Q: What does r²SCAN+rVV10 with HSE06 band edges give for a sulfur-for-bromine substitution in rhombohedral InBr₃ [R3̄]?
A: The number of singly occupied orbitals in the +3 charge state is 0.00, the number of singly occupied orbitals in the +1 charge state is 0.00, the number of singly occupied orbitals in the 0 charge state is 1 and the number of singly occupied orbitals in the -1 charge state is 0.00.

Q: What does r²SCAN with HSE06 band edges give for a manganese-for-lithium substitution in tetragonal LiGeBO₄ [I4̄] (remark: further charges may be stable)?
A: The number of singly occupied orbitals in the +2 charge state is 4, the number of singly occupied orbitals in the +1 charge state is 5 and the number of singly occupied orbitals in the -1 charge state is 5.

Q: What does r²SCAN with HSE06 band edges give for a carbon-for-nitrogen substitution in tetragonal MgGa₂GeN₄ [I4̄2m]?
A: The number of singly occupied orbitals in the +1 charge state is 0.00, the number of singly occupied orbitals in the 0 charge state is 1 and the number of singly occupied orbitals in the -1 charge state is 0.00.

Task: estimate the r²SCAN with HSE06 band edges result for a fluorine-for-oxygen substitution in maricite-type AgMgVO₄ (Wyckoff site 4c, atomic coordinates 0.38, 0.25, 0.71) (remark: further charges may be stable).
Answer: number of singly occupied orbitals in the +1 charge state 0.00 and number of singly occupied orbitals in the 0 charge state 1